First-principles data

| compound | symmetry | system | functional | remark | highest phonon wavenumber at q = 0 (without LO–TO splitting) [1/cm] |
|---|---|---|---|---|---|
| trigonal Na<sub>14</sub>Mn<sub>2</sub>O<sub>9</sub> | No. 147 | - | r2SCAN+U | without LO-TO splitting | 494 |
| monoclinic CdZnHg<sub>4</sub>Se<sub>4</sub>Te<sub>2</sub> | No. 8 | at 4 GPa | DFT (r2SCAN) | without LO-TO splitting | 241 |
| tetragonal Ag<sub>2</sub>Cu<sub>3</sub>Zn | No. 123 | - | DFT (PBEsol) | without LO-TO splitting | 220 |
| Ba2HfSe4 | I4/mmm | - | SevenNet-l3i5 (machine-learned potential) | without LO-TO splitting | 211 |
| orthorhombic SrLaAsO | No. 26 | - | r2SCAN+rVV10 | has imaginary modes; without LO-TO splitting | 398 |
| NiPtPd8Bi2 | C2/m | at 3 GPa | PET-MAD-S 1.6 (machine-learned potential) | without LO-TO splitting | 196 |
| hexagonal Ti<sub>6</sub>CoGa<sub>2</sub> | No. 189 | - | MACE-MPA-0 (machine-learned potential) | without LO-TO splitting | 201 |
| In2Ge2O7 | Fd-3m | - | r2SCANh | without LO-TO splitting | 838 |
| orthorhombic ordered ZnTe<sub>0.75</sub>S<sub>0.25</sub> | No. 31 | - | r2SCANh | without LO-TO splitting | 293 |
| triclinic C<sub>16</sub>H<sub>10</sub>O<sub>4</sub>S<sub>10</sub> | No. 2 | - | rVV10 | without LO-TO splitting | 3093 |
| SbAsN6 | R3 | - | DFT (r2SCAN) | without LO-TO splitting | 891 |
| monoclinic NiP<sub>2</sub>Se<sub>6</sub> | No. 5 | - | r2SCAN+rVV10 | without LO-TO splitting | 514 |